{"compound": "Ga₂SeS", "space_group": "P6̄m2, hexagonal", "method": "PET-MAD-S 1.6+D3(BJ) (machine-learned potential)", "unit cell volume [Å³]": 182.5, "number of formula units Z": 2}
{"compound": "Ti₂NiSi₂", "space_group": "C2/m, monoclinic", "method": "DFT-r2SCAN", "unit cell volume [Å³]": 276.4, "number of atoms in the cell": 20}
{"compound": "Ca2Ag3Ga", "space_group": "Cm", "method": "BEEF-vdW", "unit cell volume [Å³]": 288.3, "number of atoms in the cell": 12, "volume per atom [Å³]": 24.02}
{"compound": "TiCoSi", "space_group": "C2/m, monoclinic", "method": "DFT-PBEsol", "unit cell volume [Å³]": 168.7, "number of formula units Z": 4}
{"compound": "InBSb2", "space_group": "P3m1", "method": "DFT-PBEsol", "unit cell volume [Å³]": 101.3, "number of formula units Z": 1}
{"compound": "CdGdNiGe₂", "space_group": "F222, orthorhombic", "method": "DFT-r2SCAN", "unit cell volume (Z = 4) [Å³]": 371.3}
{"compound": "AlBPSb", "space_group": "P3m1", "method": "r²SCAN+D3(BJ)", "unit cell volume (Z = 1) [Å³]": 76.90, "volume per atom [Å³]": 19.22}
{"compound": "BaSnO₂", "space_group": "P4mm, tetragonal", "method": "DFT (LDA)", "remark": "doubtful: it relaxed to a cell whose proportions differ from the given one's by over 8%", "unit cell volume (4 atoms) [Å³]": 69.49}
{"compound": "KBaHgBi", "space_group": "F-43m", "method": "r²SCAN+rVV10", "unit cell volume [Å³]": 577.8, "number of formula units Z": 4, "volume per atom [Å³]": 36.11}
{"compound": "SnHg₄Se₂Te₃", "space_group": "R3m, rhombohedral", "method": "DFT-HSE06", "unit cell volume (hexagonal axes) [Å³]": 804.8, "number of formula units Z": 3, "volume per atom [Å³]": 26.83}
{"compound": "TiVO₄", "space_group": "C222₁, orthorhombic", "method": "r²SCAN+U", "unit cell volume [Å³]": 269.8, "number of formula units Z": 4, "volume per atom [Å³]": 11.24}
{"compound": "MgAlCrO₄", "space_group": "P4̄m2, tetragonal", "method": "r²SCAN+U", "unit cell volume [Å³]": 277.2, "number of atoms in the cell": 28}
{"compound": "YSc₂Al₃N₆", "space_group": "P2/m, monoclinic", "method": "PET-MAD-S 1.6 (machine-learned potential)", "unit cell volume [Å³]": 131.1, "number of formula units Z": 1, "volume per atom [Å³]": 10.92}
{"compound": "SrCaO4", "space_group": "P2/c", "method": "BLYP+D3(BJ)", "unit cell volume (12 atoms) [Å³]": 169.8, "volume per atom [Å³]": 14.15}
{"compound": "IrSnSb", "space_group": "P2/m", "method": "DFT-r2SCAN", "unit cell volume (Z = 2) [Å³]": 137.3, "volume per atom [Å³]": 22.89}
{"compound": "TiWCAs", "space_group": "P6₃mc, hexagonal", "method": "PET-MAD-S 1.6 (machine-learned potential)", "unit cell volume [Å³]": 105.3, "number of formula units Z": 2}